{"formula": "ZrNi2Ga on GaAs(001)", "xc": "r²SCAN with HSE06 band edges", "remark": "this method failed its lab check", "n-type barrier height [eV]": 0.37, "p-type barrier height [eV]": 0.85}
{"formula": "Fm-3m Au(111) on P-1 Te3SeO8(001)", "xc": "r²SCAN+rVV10 with HSE06 band edges", "remark": "this method failed a lab check: a barrier's change between two metals on one substrate", "n-type barrier height [eV]": 1.62, "p-type barrier height [eV]": 2.30}
{"formula": "Cl interstitial at the Er3Si5(11-21)/Si(001) interface", "case": "1.69×10¹⁴ atoms/cm²", "xc": "DFT-HSE06", "remark": "another sort of site lies lower; a nearly equal site gives another shift; a lone dopant may differ; an idealized interface; the same calculation in r2SCAN failed its lab check", "electron SBH [eV]": 0.27, "hole Schottky barrier height [eV]": 0.88}
{"formula": "FeNi(100) (P4/mmm) on top of La2O3(0001) (P-3m1)", "xc": "r²SCAN+rVV10 with HSE06 band edges", "remark": "this method failed a lab check: a barrier's change between two metals on one substrate", "n-type barrier height [eV]": 1.82, "p-type barrier height [eV]": 3.45}
{"formula": "Pt2B(0001) (P6_3/mmc) on top of YNbO4(010) (C2/c)", "xc": "r²SCAN+rVV10 with HSE06 band edges", "remark": "this method failed a lab check: a barrier's change between two metals on one substrate", "n-type barrier height [eV]": 1.15, "p-type barrier height [eV]": 4.04}
{"formula": "Fm-3m Ag(111) on P21/c Ba2TiO4(10-1)", "xc": "r²SCAN+rVV10 with HSE06 band edges", "remark": "this method failed a lab check: a barrier's change between two metals on one substrate", "n-type barrier height [eV]": 2.46, "p-type barrier height [eV]": 3.30}
{"formula": "ZrC(100) (Fm-3m) on top of ErAuSn(100) (F-43m)", "xc": "r²SCAN+rVV10 with HSE06 band edges", "remark": "this method failed a lab check: a barrier's change between two metals on one substrate; 4f levels left out", "n-type barrier height [eV]": 0.214, "p-type barrier height [eV]": -0.187}
{"formula": "Na contact on Si(111)", "xc": "r²SCAN with HSE06 band edges", "remark": "this method failed a lab check: a barrier's change between two contacts on one III–V crystal; this method failed a lab check: a barrier's change between two nitrides or other such compounds on Si or Ge", "n-type barrier height [eV]": 0.752, "p-type barrier height [eV]": 0.367, "observed": "Na on Si: Schottky barrier for electrons = 0.43 eV (300 K, n-type)"}
{"formula": "Sb(0001) (R-3m) on top of AlSb(110) (F-43m)", "xc": "r²SCAN+rVV10 with HSE06 band edges", "remark": "this method failed a lab check: a barrier's change between two metals on one substrate", "n-type barrier height [eV]": 1.08, "p-type barrier height [eV]": 0.48}
{"formula": "film of TiAl(101) on β-YF3-type YF3(010)", "xc": "r²SCAN+rVV10 with HSE06 band edges", "n-type barrier height [eV]": 3.04}
{"formula": "MoN contact on Ge(001)", "xc": "r²SCAN with HSE06 band edges", "remark": "this method failed its lab check", "n-type barrier height [eV]": 0.71, "p-type barrier height [eV]": -0.06}
{"formula": "Mo3Al2C(110) (P4_132) on top of Ca3SnO(110) (Pm-3m)", "xc": "r²SCAN+rVV10 with HSE06 band edges", "remark": "this method failed a lab check: a barrier's change between two metals on one substrate", "n-type barrier height [eV]": 0.669, "p-type barrier height [eV]": -0.428}
{"formula": "YSi2(10-11) (P6/mmm) on top of NaRhO2(0001) (R-3m)", "xc": "r²SCAN+rVV10 with HSE06 band edges", "remark": "this method failed a lab check: a barrier's change between two metals on one substrate", "n-type barrier height [eV]": 2.09, "p-type barrier height [eV]": 1.16}
{"formula": "ZrZn contact on GaN(0001)", "xc": "r²SCAN with HSE06 band edges", "remark": "this method failed its lab check", "n-type barrier height [eV]": 0.76, "p-type barrier height [eV]": 2.39}
{"formula": "Ti3B4(001) (Immm) on top of SiO2(001) (P4_12_12)", "xc": "r²SCAN+rVV10 with HSE06 band edges", "remark": "this method failed a lab check: a barrier's change between two metals on one substrate", "n-type barrier height [eV]": 3.00, "p-type barrier height [eV]": 4.55}
{"formula": "amorphous Si0.6Mg0.4O1.6/Si", "xc": "r²SCAN with hybrid band edges", "remark": "a learned potential made the glass; this method failed its lab check", "conduction band offset (Si0.6Mg0.4O1.6 relative to Si) [eV]": 2.216, "valence band offset (hole barrier) [eV]": 4.671}
{"formula": "ZrSi2 contact on CdS(0001)", "xc": "r²SCAN with HSE06 band edges", "remark": "this method failed a lab check: a barrier's change between two contacts on one III–V crystal; this method failed a lab check: a barrier's change between two nitrides or other such compounds on Si or Ge", "n-type barrier height [eV]": -0.159, "p-type barrier height [eV]": 2.32}
{"formula": "V2AlC contact on InGaP2(001)", "xc": "r²SCAN with HSE06 band edges", "remark": "this method failed its lab check", "n-type barrier height [eV]": 0.81, "p-type barrier height [eV]": 0.93}
{"formula": "Pnma ZrGe(001) on P4/nmm LaOF(101)", "xc": "r²SCAN+rVV10 with HSE06 band edges", "remark": "this method failed a lab check: a barrier's change between two metals on one substrate", "n-type barrier height [eV]": 2.64, "p-type barrier height [eV]": 3.75}
{"formula": "NbSe2(0001) (P6_3/mmc) on top of YVO4(100) (I4_1/amd)", "xc": "r²SCAN+rVV10 with HSE06 band edges", "remark": "this method failed a lab check: a barrier's change between two metals on one substrate", "n-type barrier height [eV]": 1.80, "p-type barrier height [eV]": 2.65}
{"formula": "Pd(111) (Fm-3m) on top of BaSb2O6(10-11) (P-31m)", "xc": "r²SCAN+rVV10 with HSE06 band edges", "remark": "this method failed a lab check: a barrier's change between two metals on one substrate", "n-type barrier height [eV]": 1.65, "p-type barrier height [eV]": 3.22}
{"formula": "film of Al(111) on Mg-terminated cubic perovskite-type KMgF3(001)", "xc": "r²SCAN+rVV10 with HSE06 band edges", "n-type barrier height [eV]": 3.64}
{"formula": "P-3m1 PtSe2(0001) on Pmc21 AlGaN2(110) [wurtzite (10-10)]", "xc": "r²SCAN+rVV10 with HSE06 band edges", "remark": "this method failed a lab check: a barrier's change between two metals on one substrate", "n-type barrier height [eV]": 2.59, "p-type barrier height [eV]": 1.80}
{"formula": "Al(111) (Fm-3m) on top of Sn2S3(001) (Pnma)", "xc": "r²SCAN+rVV10 with HSE06 band edges", "remark": "this method failed a lab check: a barrier's change between two metals on one substrate", "n-type barrier height [eV]": 0.873, "p-type barrier height [eV]": 0.350}
{"formula": "Ta5Si3(211) (I4/mcm) on top of BaBr2(100) (Pnma)", "xc": "r²SCAN+rVV10 with HSE06 band edges", "remark": "this method failed a lab check: a barrier's change between two metals on one substrate", "n-type barrier height [eV]": 1.68, "p-type barrier height [eV]": 3.51}
{"formula": "film of NiAl(110) on antifluorite-type Li2O(110)", "xc": "r²SCAN+rVV10 with HSE06 band edges", "n-type barrier height [eV]": 3.28}
{"formula": "In contact on ZnO(0001)", "xc": "r²SCAN with HSE06 band edges", "remark": "this method failed its lab check", "n-type barrier height [eV]": -0.24, "p-type barrier height [eV]": 2.74, "observed": "In on ZnO: Schottky barrier for electrons = 0.3 eV (300 K)"}
{"formula": "LaBi(100) (Fm-3m) on top of ZnGeP2(100) (I-42d)", "xc": "r²SCAN+rVV10 with HSE06 band edges", "remark": "this method failed a lab check: a barrier's change between two metals on one substrate", "n-type barrier height [eV]": 1.15, "p-type barrier height [eV]": 0.718}
{"formula": "Pm-3m BaNbO3(110) on Fm-3m CaO(100)", "xc": "r²SCAN+rVV10 with HSE06 band edges", "remark": "this method failed a lab check: a barrier's change between two metals on one substrate", "n-type barrier height [eV]": 1.42, "p-type barrier height [eV]": 3.89}
{"formula": "MgIr2 contact on 6H-SiC(000-1)", "xc": "r²SCAN with HSE06 band edges", "remark": "this method failed its lab check", "n-type barrier height [eV]": 0.81, "p-type barrier height [eV]": 2.10}
{"formula": "Ti3Ga on Ge(001)", "xc": "r²SCAN with HSE06 band edges", "remark": "this method failed its lab check", "n-type barrier height [eV]": 0.46, "p-type barrier height [eV]": 0.19}
{"formula": "Fm-3m Ir(100) on F-43m ZnS(100), fit 2", "xc": "r²SCAN+rVV10 with HSE06 band edges", "remark": "this method failed a lab check: a barrier's change between two metals on one substrate", "n-type barrier height [eV]": 1.94, "p-type barrier height [eV]": 1.46}